Simulation summary

With DFT-r2SCAN, we obtain for hexagonal InPdEr in P-62m a number of electrons in occupied 5d states per Er atom of 2.0, an erbium 5d band centre (filled states only, Fermi level at zero) of -2.36 eV, a number of electrons in occupied 4d states per Pd atom of 9.3, a palladium 4d band centre (filled states only, Fermi level at zero) of -3.41 eV, a number of electrons in occupied 5s states per In atom of 1.1 and an indium 5s band centre (filled states only, Fermi level at zero) of -5.89 eV.
With r²SCAN+U+rVV10, we obtain for monoclinic Co2CuBr6 in C2/c a number of electrons in occupied 3d states per Cu atom of 9.4, a barycentre of the filled part of the Cu 3d band referenced to the valence band edge Ev of -2.02 eV, a number of electrons in occupied 3d states per Co atom of 7.3, a barycentre of the filled part of the Co 3d band referenced to the valence band edge Ev of -3.44 eV, a number of electrons in occupied 4p states per Br atom of 5.5 and a barycentre of the filled part of the Br 4p band referenced to the valence band edge Ev of -1.96 eV.
Calculations on tetragonal GaCoFe4 in P4/mmm with DFT-r2SCAN yield a number of electrons in occupied 4p states per Ga atom of 2.7 and a gallium 4p band centre (filled states only, Fermi level at zero) of -4.22 eV.
With r²SCAN+rVV10, we obtain for rhombohedral Pu3PaCs3Se8 in R-3m a number of electrons in occupied 5p states per Cs atom of 6.0, a barycentre of the filled part of the Cs 5p band referenced to the valence band edge Ev of -9.58 eV, a number of electrons in occupied 6d states per Pa atom of 2.4, a number of electrons in occupied 5f states per Pa atom of 1.8, a barycentre of the filled part of the Pa 5f band referenced to the valence band edge Ev of -1.08 eV and a number of electrons in occupied 6d states per Pu atom of 2.0.
With r²SCAN+rVV10, we obtain for PdAu2F6 in P-1 a number of electrons in occupied 4d states per Pd atom of 8.4, a barycentre of the filled part of the Pd 4d band referenced to the valence band edge Ev of -1.47 eV, a number of electrons in occupied 5d states per Au atom of 9.0, a barycentre of the filled part of the Au 5d band referenced to the valence band edge Ev of -3.33 eV, a number of electrons in occupied 2p states per F atom of 5.6 and a barycentre of the filled part of the F 2p band referenced to the valence band edge Ev of -4.53 eV.
Calculations on orthorhombic Zn4PdTi5 in Pmmm with DFT-r2SCAN yield a number of electrons in occupied 3d states per Ti atom of 3.1, a titanium 3d band centre (filled states only, Fermi level at zero) of -1.49 eV, a number of electrons in occupied 4d states per Pd atom of 9.2, a palladium 4d band centre (filled states only, Fermi level at zero) of -3.80 eV, a number of electrons in occupied 3d states per Zn atom of 9.9 and a zinc 3d band centre (filled states only, Fermi level at zero) of -7.23 eV.
Calculations on tetragonal In2CuRh4Ni in P4/mmm with DFT-r2SCAN yield a number of electrons in occupied 5s states per In atom of 1.1, an indium 5s band centre (filled states only, Fermi level at zero) of -6.32 eV, a number of electrons in occupied 5p states per In atom of 2.1 and an indium 5p band centre (filled states only, Fermi level at zero) of -3.53 eV.
With r²SCAN+rVV10, we obtain for C9H24Al2N2 in P2/c a number of electrons in occupied 2p states per C atom of 3.4 and a barycentre of the filled part of the C 2p band referenced to the valence band edge Ev of -3.30 eV.
With DFT-r2SCAN, we obtain for tetragonal InPt4Y2Ge3 in P-4m2 a number of electrons in occupied 4d states per Y atom of 2.0, an yttrium 4d band centre (filled states only, Fermi level at zero) of -2.79 eV, a number of electrons in occupied 5d states per Pt atom of 9.0, a platinum 5d band centre (filled states only, Fermi level at zero) of -3.93 eV, a number of electrons in occupied 5s states per In atom of 1.1 and an indium 5s band centre (filled states only, Fermi level at zero) of -6.49 eV.
Calculations on cubic BiPtHf6 in Pm-3 with DFT-r2SCAN yield a number of electrons in occupied 5d states per Hf atom of 3.1, a hafnium 5d band centre (filled states only, Fermi level at zero) of -1.64 eV, a number of electrons in occupied 5d states per Pt atom of 8.8, a platinum 5d band centre (filled states only, Fermi level at zero) of -3.55 eV, a number of electrons in occupied 6s states per Bi atom of 1.5 and a bismuth 6s band centre (filled states only, Fermi level at zero) of -12.27 eV.
Calculations on triclinic C24H24N2O8 in P-1 with r²SCAN+rVV10 yield a number of electrons in occupied 2p states per N atom of 3.9 and a barycentre of the filled part of the N 2p band referenced to the valence band edge Ev of -7.13 eV.
Calculations on monoclinic TiNaCs2F6 in C2/m with r²SCAN+U yield a number of electrons in occupied 5p states per Cs atom of 5.9, a barycentre of the filled part of the Cs 5p band referenced to the valence band edge Ev of -8.78 eV, a number of electrons in occupied 3d states per Ti atom of 2.0, a barycentre of the filled part of the Ti 3d band referenced to the valence band edge Ev of -3.69 eV, a number of electrons in occupied 2p states per F atom of 5.7 and a barycentre of the filled part of the F 2p band referenced to the valence band edge Ev of -5.50 eV.
With DFT-r2SCAN, we obtain for TiMnCo2Pt2Al2 in P-4m2 a number of electrons in occupied 5d states per Pt atom of 8.9, a platinum 5d band centre (filled states only, Fermi level at zero) of -4.69 eV, a number of electrons in occupied 3p states per Al atom of 2.6 and an aluminum 3p band centre (filled states only, Fermi level at zero) of -4.05 eV.
With DFT-r2SCAN, we obtain for monoclinic ReSm3O8 in P21/c a number of electrons in occupied 5d states per Sm atom of 1.2, a barycentre of the filled part of the Sm 5d band referenced to the valence band edge Ev of -2.34 eV, a number of electrons in occupied 5d states per Re atom of 3.8, a barycentre of the filled part of the Re 5d band referenced to the valence band edge Ev of -5.28 eV, a number of electrons in occupied 2p states per O atom of 4.8 and a barycentre of the filled part of the O 2p band referenced to the valence band edge Ev of -2.10 eV.
Calculations on hexagonal Ba7At2Cl12 in P-6 with r²SCAN+rVV10 yield a number of electrons in occupied 5p states per Ba atom of 6.0, a barycentre of the filled part of the Ba 5p band referenced to the valence band edge Ev of -11.33 eV, a number of electrons in occupied 6p states per At atom of 5.7, a barycentre of the filled part of the At 6p band referenced to the valence band edge Ev of -0.44 eV, a number of electrons in occupied 3p states per Cl atom of 5.8 and a barycentre of the filled part of the Cl 3p band referenced to the valence band edge Ev of -1.97 eV.
With r²SCAN+rVV10, we obtain for rhombohedral GaHgSbTe in R3m a number of electrons in occupied 5d states per Hg atom of 9.9, a mercury 5d band centre (filled states only, Fermi level at zero) of -7.28 eV, a number of electrons in occupied 4s states per Ga atom of 1.2, a gallium 4s band centre (filled states only, Fermi level at zero) of -7.07 eV, a number of electrons in occupied 4p states per Ga atom of 2.0 and a number of electrons in occupied 5s states per Sb atom of 1.5.
With r²SCAN+rVV10, we obtain for triclinic PdTeIBr in P-1 a number of electrons in occupied 4d states per Pd atom of 9.1, a barycentre of the filled part of the Pd 4d band referenced to the valence band edge Ev of -3.03 eV, a number of electrons in occupied 5s states per Te atom of 1.9, a barycentre of the filled part of the Te 5s band referenced to the valence band edge Ev of -11.43 eV, a number of electrons in occupied 5p states per Te atom of 3.7 and a barycentre of the filled part of the Te 5p band referenced to the valence band edge Ev of -3.73 eV.
Calculations on tetragonal SnPd5Y in P4/mmm with DFT-r2SCAN yield a number of electrons in occupied 5p states per Sn atom of 2.6 and a tin 5p band centre (filled states only, Fermi level at zero) of -3.44 eV.
With DFT-r2SCAN, we obtain for monoclinic Pd6Ca2As in C2/m a number of electrons in occupied 4d states per Pd atom of 9.4, a palladium 4d band centre (filled states only, Fermi level at zero) of -2.90 eV, a number of electrons in occupied 4s states per As atom of 1.6, an arsenic 4s band centre (filled states only, Fermi level at zero) of -12.22 eV, a number of electrons in occupied 4p states per As atom of 3.6 and an arsenic 4p band centre (filled states only, Fermi level at zero) of -4.81 eV.
Calculations on Ca2BiF in P4/nmm with DFT-r2SCAN yield a number of electrons in occupied 6s states per Bi atom of 1.8, a barycentre of the filled part of the Bi 6s band referenced to the valence band edge Ev of -10.12 eV, a number of electrons in occupied 6p states per Bi atom of 5.0, a barycentre of the filled part of the Bi 6p band referenced to the valence band edge Ev of -1.45 eV, a number of electrons in occupied 2p states per F atom of 5.8 and a barycentre of the filled part of the F 2p band referenced to the valence band edge Ev of -7.70 eV.
Calculations on orthorhombic CuTlK2Br5 in Cmc21 with r²SCAN+U+rVV10 yield a number of electrons in occupied 3p states per K atom of 6.0, a barycentre of the filled part of the K 3p band referenced to the valence band edge Ev of -12.83 eV, a number of electrons in occupied 6s states per Tl atom of 1.6, a barycentre of the filled part of the Tl 6s band referenced to the valence band edge Ev of -4.53 eV, a number of electrons in occupied 6p states per Tl atom of 1.1 and a number of electrons in occupied 3d states per Cu atom of 9.8.
Calculations on monoclinic C4H8Cl2O in C2/c with r²SCAN+rVV10 yield a number of electrons in occupied 3p states per Cl atom of 5.1 and a barycentre of the filled part of the Cl 3p band referenced to the valence band edge Ev of -2.56 eV.
With r²SCAN+rVV10, we obtain for tetragonal Bi2Ba7SbO2 in I4/mmm a number of electrons in occupied 5s states per Sb atom of 1.8, an antimony 5s band centre (filled states only, Fermi level at zero) of -9.45 eV, a number of electrons in occupied 5p states per Sb atom of 4.8, an antimony 5p band centre (filled states only, Fermi level at zero) of -2.73 eV, a number of electrons in occupied 2p states per O atom of 5.3 and an oxygen 2p band centre (filled states only, Fermi level at zero) of -4.36 eV.
With DFT-r2SCAN, we obtain for triclinic NbTi8AlCa10Si10O50 in P-1 a number of electrons in occupied 3p states per Al atom of 0.7, a barycentre of the filled part of the Al 3p band referenced to the valence band edge Ev of -3.93 eV, a number of electrons in occupied 3d states per Ti atom of 1.9, a barycentre of the filled part of the Ti 3d band referenced to the valence band edge Ev of -3.14 eV, a number of electrons in occupied 4d states per Nb atom of 2.5 and a barycentre of the filled part of the Nb 4d band referenced to the valence band edge Ev of -3.78 eV.
Calculations on tetragonal Au2CuMn in P4/mmm with DFT-r2SCAN yield a number of electrons in occupied 3d states per Mn atom of 5.5, a manganese 3d band centre (filled states only, Fermi level at zero) of -3.45 eV, a number of electrons in occupied 3d states per Cu atom of 9.8, a copper 3d band centre (filled states only, Fermi level at zero) of -2.57 eV, a number of electrons in occupied 5d states per Au atom of 9.7 and a gold 5d band centre (filled states only, Fermi level at zero) of -5.01 eV.
With DFT-r2SCAN, we obtain for cubic AlIrFeHf in F-43m a number of electrons in occupied 3p states per Al atom of 2.4 and a barycentre of the filled part of the Al 3p band referenced to the valence band edge Ev of -3.70 eV.
With DFT-r2SCAN, we obtain for monoclinic TcCeBaN4 in P21/m a number of electrons in occupied 5p states per Ba atom of 5.9, a barycentre of the filled part of the Ba 5p band referenced to the valence band edge Ev of -13.64 eV, a number of electrons in occupied 5d states per Ce atom of 1.4, a barycentre of the filled part of the Ce 5d band referenced to the valence band edge Ev of -4.11 eV, a number of electrons in occupied 4f states per Ce atom of 1.2 and a barycentre of the filled part of the Ce 4f band referenced to the valence band edge Ev of -0.56 eV.
Calculations on tetragonal In2PtRh in P4/mmm with DFT-r2SCAN yield a number of electrons in occupied 5p states per In atom of 2.0 and an indium 5p band centre (filled states only, Fermi level at zero) of -4.50 eV.
Calculations on monoclinic Ni4CoBa2Ge4 in C2/m with DFT-r2SCAN yield a number of electrons in occupied 4s states per Ge atom of 1.6, a germanium 4s band centre (filled states only, Fermi level at zero) of -8.91 eV, a number of electrons in occupied 4p states per Ge atom of 3.4 and a germanium 4p band centre (filled states only, Fermi level at zero) of -3.07 eV.
Calculations on tetragonal Pd6CrMo in P4/mmm with DFT-r2SCAN yield a number of electrons in occupied 4d states per Mo atom of 5.0, a molybdenum 4d band centre (filled states only, Fermi level at zero) of -3.12 eV, a number of electrons in occupied 3d states per Cr atom of 4.8, a chromium 3d band centre (filled states only, Fermi level at zero) of -1.58 eV, a number of electrons in occupied 4d states per Pd atom of 9.3 and a palladium 4d band centre (filled states only, Fermi level at zero) of -3.18 eV.
Calculations on trigonal Al4EuBaO8 in P-31m with DFT-r2SCAN yield a number of electrons in occupied 5p states per Ba atom of 5.9, a barycentre of the filled part of the Ba 5p band referenced to the valence band edge Ev of -15.40 eV, a number of electrons in occupied 5d states per Eu atom of 0.7, a barycentre of the filled part of the Eu 5d band referenced to the valence band edge Ev of -7.11 eV, a number of electrons in occupied 4f states per Eu atom of 7.0 and a barycentre of the filled part of the Eu 4f band referenced to the valence band edge Ev of -0.07 eV.
Calculations on tetragonal In2Ni2Ba in P4/nmm with DFT-r2SCAN yield a number of electrons in occupied 5p states per In atom of 2.4 and an indium 5p band centre (filled states only, Fermi level at zero) of -2.33 eV.